Simulation summary

Compound; Space group; System; Theory; Result
ThHgF6; Fm-3m, cubic; -; DFT-r2SCAN; "energy above the convex hull 131 meV per atom; cohesive energy per atom 4.71 eV/atom; ρ 4.88 g/cc; energy of formation including the spin-orbit interaction -3.240 eV/atom"
β-LaSc3B4O12; -; -; r²SCAN+SOC; r2SCAN band gap with spin-orbit coupling 4.84 eV
InZnSr6; I4/mmm, tetragonal; -; DFT-r2SCAN; "mean Bader basin volume V_Bader of Sr 39.7 Å³; mean Bader basin volume V_Bader of Zn 49.8 Å³; mean Bader basin volume V_Bader of In 60.7 Å³"
NbTi4N5; I4/m, tetragonal; H_{i}; DFT-r2SCAN; change in total magnetic moment of the cell on adding one H atom 0.00 Bohr magnetons